Computed values

| Formula | Space group | Case | Functional | Remark | Result |
|---|---|---|---|---|---|
| InMg₂N(101̄1) slab | P6₃/mmc | Mg termination above N | r2SCAN meta-GGA | - | work function 3.10 eV |
| alpha-GaGeTe | - | scheme: MBD-FI, parts: layers | HSE06 without dispersion (on r2SCAN+D4's structures) | - | exfoliation energy in HSE06 without a dispersion term -0.1 meV/Å² |
| La₄OSn₂ | I4/mmm | - | r2SCAN meta-GGA | - | magnetisation 0.085 T; spin polarisation at Fermi level 47 % |
| AlAs/AlₓGa₁₋ₓAs (x = 0.3125) heterojunction, strained to In₀.₀₆₂₅Al₀.₉₃₇₅As (001) | - | - | HSE06 with spin–orbit coupling | - | electron barrier from the first layer into the second 0.087 eV; hole barrier from the first layer into the second -0.415 eV; calculated first layer's gap 1.953 eV; calculated second layer's gap 1.625 eV |
| monoclinic CsSnCl3 | P21/c | - | r2SCAN+rVV10 shifted to the HSE06 gap | - | refractive index at long wavelengths 1.89; electronic permittivity 3.58; refractive index at 589 nm 1.97; birefringence at long wavelengths 0.103; birefringence at 589 nm 0.142; Abbe number 16 |
| Mg₃N₄SrTi | I4₁/a | vanadium incorporated on the Mg sublattice, 16f site at (0.02, 0.41, 0.06) | r2SCAN with HSE06 band edges | - | zero phonon line (electron capture at charge +3) 1.88 eV; relaxation energy (electron capture at charge +3) 0.64 eV; mean phonon energy (electron capture at charge +3) 79 meV; lower bound on the Huang Rhys factor (electron capture at charge +3) 8.2; classical barrier to nonradiative capture (electron capture at charge +3) 0.59 eV; emission peak if radiative (electron capture at charge +3) 1.24 eV |
| AgTaO₃/BaₓSr₁₋ₓTiO₃ (x = 0.5) heterojunction, strained to GdScO₃ (001) | - | - | a dielectric-dependent hybrid with spin–orbit coupling | this method failed a lab check: barrier for electrons | electron barrier from the first layer into the second -0.274 eV |
| Cr₅Ir | P4/mmm | at the lattice parameters of Co₅Ir | PBEsol+DMFT | - | largest lasting moment of a d shell in the paramagnet 0.428 μB; largest instantaneous moment of a d shell 2.071 μB; mass enhancement of the quasiparticles 1.329 |
| Sr21In8Pb7 | Fm-3m | - | r2SCAN meta-GGA | - | hydrostatic bulk modulus 29.4 GPa |
| F₄Sn | P2₁/c | - | r2SCAN+rVV10 shifted to the HSE06 gap | - | refractive index at 589 nm (at 9° from c) 1.49; refractive index at 589 nm (along b) 1.50; refractive index at 589 nm (nearly perpendicular to the bc plane) 1.54 |
| As₂O₆Pb | P3̄1m | - | rMS-RPBEl | - | electron effective mass 0.35 electron masses |
| a-Si₀.₆₁Ba₀.₂₆La₀.₁₃O₁.₃₆₈N₀.₂₀₄ | - | - | r2SCAN+rVV10 | a learned potential made the glass | Cahill-Pohl minimum thermal conductivity at 300 K 0.80 W/(m K); Cahill-Pohl minimum thermal conductivity at high temperature 0.88 W/(m K); longitudinal speed of sound 4.67 km/s; transverse speed of sound 2.53 km/s |
| Al₄AsP₂Sb | P4̄2m | - | r2SCAN meta-GGA | - | transverse speed of sound in a polycrystal 3.666 km/s; elastic Debye temperature 425.6 K |
| CuTiSn2S5 | Cmc21 | - | r2SCAN+rVV10 | - | shear modulus 20.8 GPa; Young's modulus 51.8 GPa; Poisson ratio 0.24; density 4.65 g/cm³ |
| CrIr₂Mn | P4/mmm | - | r2SCAN with spin–orbit coupling | - | spin magnetisation 0.09 T |
| Ir₂MgZr | P4/mmm | - | r2SCAN meta-GGA | - | states at the Fermi level per eV per atom of its element (Zr 4d) 0.11; states at the Fermi level per eV per atom of its element (Ir 5d) 0.15 |
| Ba2Au4GeSi3 | P-4m2 | - | r2SCAN meta-GGA | - | mean Bader charge (Ba) 1.30 e; mean Bader charge (Au) -0.90 e; mean Bader charge (Ge) 0.18 e; mean Bader charge (Si) 0.27 e |
| ordered Sr₀.₅Ca₀.₅O₂ | C2 | (001) in-plane biaxial strain of +1.5% | r2SCAN meta-GGA | - | lattice constant a 7.127 Å; lattice constant b 3.797 Å; lattice constant c 7.183 Å; density 3.742 g/cm³; mean distance to the nearest neighbour 1.825 Å; shortest distance from Sr to its first shell of neighbours 2.535 Å |
| Fe₇₂Si₁₄B₁₄ amorphous alloy | - | - | r2SCAN meta-GGA | a learned potential made the glass | density 6.957 g/cm³; mean coordination 12.2; mean bond length 2.498 Å; formation energy -0.0460 eV/atom |
| Te₃Zr₂ | R3̄ | - | r2SCAN+rVV10 | - | unscreened plasma energy of free electrons 2.52 eV; least unscreened plasma energy over polarisations 0.80 eV; lowest plasmon 17.32 eV; sunlight absorbed by an opaque piece 58 %; daylight through a 10 nm film 45 %; width of hyperbolic range 0.06 eV |
| Mo₂Nb₆Ti | C2/m | - | r2SCAN meta-GGA | - | colour CIELAB (L*) 81; colour CIELAB (a*) 1; colour CIELAB (b*) 1; colour CIELAB (C*) 1 |
| a-Y₄₀O₆₀ (at.%) | - | As incorporated on the Y site | HSE06 hybrid DFT | this method failed its lab check; a learned potential made the glass | standard deviation over sites of the transition level above valence band (+2/+1) 0.48 eV; standard deviation over sites of the transition level above valence band (+1/0) 0.34 eV; standard deviation over sites of the transition level above valence band (0/-1) 0.19 eV; standard deviation over sites of the transition level above valence band (+2/0) 0.40 eV |
| AgGaS₅Zn₃ | P1 | - | r2SCAN meta-GGA | signs depend on the cell's orientation | piezoelectric strain coefficient (d11) -2.4 pC/N; piezoelectric strain coefficient (d12) 1.6 pC/N; piezoelectric strain coefficient (d13) 1.5 pC/N; piezoelectric strain coefficient (d14) 0.0 pC/N; piezoelectric strain coefficient (d15) -0.1 pC/N; piezoelectric strain coefficient (d16) -0.1 pC/N |
| CHfInTi₂ | P4/mmm | - | r2SCAN meta-GGA | - | calculated band gap 0.00 eV |